Simulation summary

Formula  Symmetry  Case  Method  Remark  Result
orthorhombic SnNa2K3P3  Cmce, no. 64  C-for-P substitution (CP), site (0, 0.2, 0.41), multiplicity 8, Wyckoff letter f  DD-RSH-CAM  -  ε(0/-) − Ev 1.65 eV; Ec − ε(0/-) 0.61 eV
monoclinic CaMgAsO4F  C2/c, no. 15  vacancy on the Mg sublattice (VMg)  DD-RSH-CAM  -  ε(3+/2+) − Ev 0.79 eV; Ec − ε(3+/2+) 8.04 eV; ε(2+/+) − Ev 3.14 eV; Ec − ε(2+/+) 5.70 eV; ε(-/2-) − Ev 3.49 eV; Ec − ε(-/2-) 5.34 eV
orthorhombic potassium beryllium phosphate  Pna21, no. 33  vacancy on the O sublattice (VO)  hybrid DFT (HSE06)  further charges may be stable; From another starting structure this defect rearranged the whole cell, so a lower form exists, its energies are upper limits, and its levels may be wrong  ε(2+/+) − Ev 1.78 eV; Ec − ε(2+/+) 5.42 eV; ε(+/0) − Ev 2.77 eV; Ec − ε(+/0) 4.43 eV
monoclinic ZrO2  P21/c  Al on Zr's site next to Mg on Zr's site  PBE0  the host may rearrange around Al_Zr–Mg_Zr(+2); the host may rearrange around Al_Zr–Mg_Zr(+1)  ε(2+/+) − Ev 0.73 eV